[HSE06 hybrid DFT] Tb3Si2O6Cl5 in C2/m (remark: 4f levels left out): calculated minimum direct band gap = 6.24 eV
[r2SCAN meta-GGA] ScIr3B in Pm-3m: superconducting pairing gap = 0.026 meV, London penetration depth λL = 57 nm, coherence length ξ = 2700 nm, Sommerfeld constant γ including the electron-phonon factor (1 + λ) = 6.7 mJ/(K² mol of formula units), DOS at EF summed over both spin channels = 0.41 per eV per atom, plasma energy ħω_p = 4.1 eV
[r²SCAN+rVV10] BiGe4Te5 in Immm, (011) surface, ending in half a plane of Te over Ge, Te and Ge: surface relaxation Δz of the outer Te atoms (relative to the slab center, outward positive) = 0.05 Å
[r2SCAN meta-GGA] thallium tungsten oxide (Tl6WO12) in R-3: energy above the hull (EAH) = 0.0 meV/atom, atomisation energy per atom = 3.98 eV atom⁻¹, ρ_calc = 10.27 g cm⁻³, SOC-corrected formation energy = -1.073 eV atom⁻¹
[r²SCAN+rVV10] Fr3NaPt2BiSb3 in Pm: cell volume per atom = 38.4 Å3/atom
[r²SCAN + SOC] Na3V(BO3)(PO4) in P2_1/m: orbital moment μL of V for b-axis magnetisation = -0.038 μB
[r²SCAN+U] ZnNiAs2O7 in P2_1/c: K0 = 115 GPa
[r2SCAN meta-GGA] sodium cerium promethium sulfide (Na2CePmS4) in P2/m: formation energy per atom = -2.10 eV atom⁻¹
[r2SCAN meta-GGA] RuGe in R-3m: basal-plane ρλ = 6.471 10⁻¹⁶ Ω m², product of resistivity and electron mean free path along the c direction = 7.745 10⁻¹⁶ Ω m²
[r2SCAN meta-GGA] zinc tin sulfide (Zn2SnS4) in P-42m: in-plane (ab) electron effective mass = 0.26 m_0, electron effective mass along [001] = 0.25 m_0
[r²SCAN+rVV10] hexagonal Mg(10-10) grown on monoclinic Bi2In4S9(101) (remark: this method failed a lab check: work of separation): interface separation energy = 1.33 J m-2
[r2SCAN meta-GGA] rhodium palladium antimonide (Rh2PdSb) in I4/mmm: ⟨V_Bader⟩(Rh) = 15.4 Å³, ⟨V_Bader⟩(Pd) = 14.8 Å³, ⟨V_Bader⟩(Sb) = 16.1 Å³
[SevenNet-l3i5 (machine-learned potential)] Hf2Zn2Ga in P4/mbm: cell volume per atom = 17.5 Å3/atom
[r²SCAN+U+rVV10] sodium molybdenum chloride (Na2MoCl6) in R-3: energy above the hull (EAH) = 20 meV/atom, ρ_calc = 2.68 g cm⁻³
[r2SCAN meta-GGA] intermetallic Ag2AuZn6 in C2/c: ⟨V_Bader⟩(Ag) = 17.9 Å³, ⟨V_Bader⟩(Au) = 20.9 Å³, ⟨V_Bader⟩(Zn) = 13.4 Å³
[r²SCAN+rVV10 and r²SCAN] GeP2S6 in R3: stiffness matrix element C11 = 102 GPa, stiffness matrix element C12 = 23.8 GPa, stiffness matrix element C13 = 1.4 GPa, stiffness matrix element C33 = 35.8 GPa, stiffness matrix element C44 = 7.0 GPa, stiffness matrix element C14 = -0.7 GPa